Simulation summary

At the r2SCAN+U level, Ba3Fe(BO3)3 (R-3, rhombohedral) shows a total magnetization of 0.00 μB per formula unit.
According to r2SCAN, manganese tellurite (P21/c, monoclinic) (remark: not the ground state) has a total magnetization of 5.0 μB per formula unit.
At the r2SCAN+rVV10 level, InBrCl2 (C2/c) shows a total magnetization of 0.00 μB per formula unit.
According to LAK, intermetallic CoPt (Pm-3m, cubic) (remark: another spin order may be lower) has a total magnetization of 2.53 μB per formula unit.
At the HSE06 level, manganese(II) fluoride (P4/nbm, tetragonal) shows a total magnetization of 0.00 μB per formula unit.
According to r2SCAN, Li2CoP2 (P-4m2) (remark: the magnetic order is undecided) has a total magnetization of 0.56 μB per formula unit.
According to r2SCAN, RbScO2 (P63/mmc) has a total magnetization of 0.00 μB per formula unit.
At the r2SCAN level, molybdenum ruthenium phosphide (MoRu3P2) (Pmn21, orthorhombic) shows a total magnetization of 0.00 μB per formula unit.
According to r2SCAN+rVV10, cesium lithium lead chloride (CsLi4Pb2Cl13) (P1, triclinic) has a total magnetization of 0.00 μB per formula unit.
According to r2SCAN+rVV10, CaSn4Te5 (P4/nmm) has a total magnetization of 0.00 μB per formula unit.
According to r2SCAN+U, lutetium vanadium oxide (Lu2VO5) (C2/m, monoclinic) has a total magnetization of 0.00 μB per formula unit.
According to r2SCAN+rVV10, rubidium sodium aluminum oxide (Rb2NaAlO3) (P-1, triclinic) has a total magnetization of 0.00 μB per formula unit.
According to r2SCAN+rVV10, WOTe7Cl5 (Pcca, orthorhombic) has a total magnetization of 0.00 μB per formula unit.
According to r2SCAN+rVV10, K3NaMo2O8 (P-3m1) has a total magnetization of 0.00 μB per formula unit.
According to MS2, intermetallic MoCr2Al (Fm-3m, cubic) (remark: doubtful; another spin order may be lower) has a total magnetization of 3.01 μB per formula unit.
At the r2SCAN level, kesterite copper magnesium tin sulfide shows a total magnetization of 0.00 μB per formula unit.
At the r2SCAN+rVV10 level, SbPSe4 (C2/m) shows a total magnetization of 0.00 μB per formula unit.
At the r2SCAN+U level, lithium nickel oxide (LiNi2O4) (Imma, orthorhombic) shows a total magnetization of 1.00 μB per formula unit.
According to r2SCAN+rVV10, LaGeO2(PO4) (Pc, monoclinic) has a total magnetization of 0.00 μB per formula unit.
At the r2SCAN level, barium manganese nickel fluoride (Ba2Mn2NiF10) (C2/m, monoclinic) shows a total magnetization of 0.00 μB per formula unit.
According to r2SCAN+rVV10, cesium rubidium tin phosphide (Cs2Rb3SnP3) (P21/c, monoclinic) has a total magnetization of 0.00 μB per formula unit.
According to HSE06, indium aluminum selenide (InAlSe2) (I4/mcm, tetragonal) has a total magnetization of 0.00 μB per formula unit.
According to r2SCAN+rVV10, intermetallic La2Bi (I4/mmm, tetragonal) has a total magnetization of 0.94 μB per formula unit.
According to r2SCAN, intermetallic FeNi6Rh2 (C2/m, monoclinic) has a total magnetization of 9.43 μB per formula unit.